formula	symmetry	functional	result
Be2AlF7	P312, trigonal	r2SCAN	density 2.55 g/cm³; energy above competing phases 36 meV/atom; cohesive energy 5.35 eV/atom
Na4CdP2	C2, monoclinic	r²SCAN+rVV10	density 2.86 g/cm³; cohesive energy 2.29 eV/atom
Cd4Se3S	P-43m	r2SCAN	density 5.34 g/cm³; energy above competing phases 5 meV/atom; cohesive energy 2.62 eV/atom
Ta4CN3	P-6m2, hexagonal	r2SCAN	density 14.78 g/cm³; energy above competing phases 102 meV/atom; cohesive energy 7.81 eV/atom; states at Fermi level 0.44 per eV per atom